Computed values

GGA-PBEsol gives Li2TaAsO6 in R3 a unit cell volume (hexagonal axes) of 287.4 Å³ and a number of formula units Z of 3. HSE12 predicts that Sr2Fe2OS2Br2 in I4/mmm has a cell volume (Z = 2) of 377.7 Å³.